Computed values

cubic Cd3 Ge1 Te4 in P$\bar{4}$3m, #215 by DFT-r2SCAN → volume of the conventional unit cell (8 atoms) 288.8 Å³, volume per atom 36.10 Å³
sinoite (disilicon dinitride oxide) by PET-OMat-S (machine-learned potential) → volume of the conventional unit cell 243.2 Å³, number of atoms in the cell 20
tetragonal C1 Sc8 Si5 in I$\bar{4}$, #82 by DFT-r2SCAN → volume of the conventional unit cell (Z = 2) 522.1 Å³
Heusler Rh2MnGe in Fm-3m by DFT-HSE06 → volume of the conventional unit cell (16 atoms) 220.3 Å³, volume per atom 13.77 Å³